PBEsol run on AlPbP in P3m1 finished: unit cell volume (Z = 2) = 151.9 Å³